First-principles data

According to r2SCAN meta-GGA, TiCuLa<sub>2</sub>O<sub>6</sub> (P2<sub>1</sub>/c, no. 14) has a volume of the unit cell (20 atoms) of 246.4 Å³.
According to r2SCAN+rVV10, Zr<sub>2</sub>CeO<sub>6</sub> (Immm, no. 71) has a volume of the unit cell of 210.2 Å³ and a number of formula units Z of 2.
At the r2SCAN+rVV10 level, AlGaRu (P4/mmm, no. 123) shows a volume of the unit cell (Z = 2) of 82.14 Å³ and a volume per atom of 13.69 Å³.
At the r2SCAN meta-GGA level, Na2NbF6 (P42/mnm) shows a volume of the unit cell of 256.5 Å³ and a number of formula units Z of 2.
At the r2SCAN+rVV10 level, Ta<sub>3</sub>Li<sub>11</sub>O<sub>12</sub>F<sub>2</sub> (P1, no. 1) shows a volume of the unit cell of 252.3 Å³ and a number of atoms in the cell of 28.
According to r2SCAN+rVV10, YPO<sub>4</sub>·H<sub>2</sub>O (P3<sub>2</sub>, no. 145) has a volume of the unit cell of 262.7 Å³ and a number of formula units Z of 3.
At the r2SCAN meta-GGA level, Ba3ZrNb2O9 (P-3m1) shows a volume of the unit cell of 212.1 Å³, a number of formula units Z of 1 and a volume per atom of 14.14 Å³.
At the r2SCAN meta-GGA level, Cs<sub>2</sub>B<sub>12</sub>Cl<sub>12</sub> (R-3, no. 148) shows a volume of the unit cell (hexagonal axes) of 3669 Å³ and a number of formula units Z of 6.